DFT results

Cu4AlS4 (space group I-42m)
functional: DFT-r2SCAN
magnitude of the S quadrupole coupling constant: 7.08 MHz
max. NQR freq. (S): 3.54 MHz

Sc2Pd2Bi (space group P4/mbm)
functional: DFT-r2SCAN
magnitude of the Pd quadrupole coupling constant: 112 MHz
max. NQR freq. (Pd): 32.8 MHz
principal component of the electric field gradient at the bismuth site: 18.3 ×10²¹ V/m²
(Vxx − Vyy)/Vzz at the Bi site: 0.00
magnitude of the Bi quadrupole coupling constant: 187 MHz
max. NQR freq. (Bi): 31.2 MHz

BeS (space group P42/mnm)
functional: DFT-r2SCAN
magnitude of the S quadrupole coupling constant: 3.49 MHz
max. NQR freq. (S): 1.87 MHz

RbYbZrF7 (space group Cmcm)
functional: DFT-r2SCAN
magnitude of the Zr quadrupole coupling constant: 9.08 MHz
max. NQR freq. (Zr): 2.71 MHz

MnSb2O6Se (space group C2/c)
functional: r²SCAN+U
magnitude of the Sb quadrupole coupling constant: 445 MHz
max. NQR freq. (Sb): 132 MHz
principal component of the electric field gradient at the selenium site: -38.2 ×10²¹ V/m²
(Vxx − Vyy)/Vzz at the Se site: 0.66

ScZr14Ta (space group Amm2)
functional: DFT-r2SCAN
magnitude of the Ta quadrupole coupling constant: 479 MHz
max. NQR freq. (Ta): 98.2 MHz

RbCaAcCl6 (space group P-31c)
functional: r²SCAN+rVV10
magnitude of the Cl quadrupole coupling constant: 4.75 MHz
max. NQR freq. (Cl): 2.44 MHz

BaMgMnS3 (space group Cmcm)
functional: DFT-r2SCAN
magnitude of the Mg quadrupole coupling constant: 1.48 MHz
max. NQR freq. (Mg): 0.443 MHz
principal component of the electric field gradient at the manganese site: -2.20 ×10²¹ V/m²
(Vxx − Vyy)/Vzz at the Mn site: 0.15
magnitude of the Mn quadrupole coupling constant: 17.6 MHz
max. NQR freq. (Mn): 5.24 MHz

Ta2GeB (space group P63/mmc)
functional: DFT-r2SCAN
magnitude of the Ge quadrupole coupling constant: 61.3 MHz
max. NQR freq. (Ge): 10.2 MHz
principal component of the electric field gradient at the boron site: -0.07 ×10²¹ V/m²
(Vxx − Vyy)/Vzz at the B site: 0.00
magnitude of the B quadrupole coupling constant: 0.067 MHz
max. NQR freq. (B): 0.034 MHz

Ba2N (space group R-3m)
functional: r²SCAN+rVV10
magnitude of the N quadrupole coupling constant: 0.194 MHz
max. NQR freq. (N): 0.146 MHz

Ba8As3NI4 (space group R-3m)
functional: r²SCAN+rVV10
magnitude of the N quadrupole coupling constant: 0.301 MHz
max. NQR freq. (N): 0.226 MHz

Sr4GeTe5 (space group I4)
functional: r²SCAN+rVV10
magnitude of the Ge quadrupole coupling constant: 42.0 MHz
max. NQR freq. (Ge): 6.99 MHz

PtCu2Zn4 (space group I4/mmm)
functional: DFT-r2SCAN
magnitude of the Zn quadrupole coupling constant: 23.3 MHz
max. NQR freq. (Zn): 6.19 MHz

ordered Mg2.5Zn0.5Al (space group Cmcm)
functional: DFT-r2SCAN
magnitude of the Al quadrupole coupling constant: 2.45 MHz
max. NQR freq. (Al): 0.672 MHz

GaHfMoO6 (space group P42nm)
functional: r²SCAN+U
magnitude of the Hf quadrupole coupling constant: 1641 MHz
max. NQR freq. (Hf): 344 MHz
principal component of the electric field gradient at the molybdenum site: 7.36 ×10²¹ V/m²
(Vxx − Vyy)/Vzz at the Mo site: 0.74
magnitude of the Mo quadrupole coupling constant: 3.91 MHz
max. NQR freq. (Mo): 1.08 MHz

HfIn (space group P4/mmm)
functional: DFT-r2SCAN
magnitude of the In quadrupole coupling constant: 262 MHz
max. NQR freq. (In): 43.6 MHz